Simulation summary

RuPSe [P2_1/c, no. 14] by AMSET (on HSE06's bands) -> μ_e in the photodiode 56.4 cm²/Vs, μ_p in the photodiode 206.0 cm²/Vs